Computed values

Within HSE06 with spin-orbit coupling, K<sub>2</sub>CuP (space group #63) is found to have a HSE06 direct–fundamental gap difference including SOC of 0.11 eV and a decrease in the HSE06 bandgap on including SOC of 0.00 eV.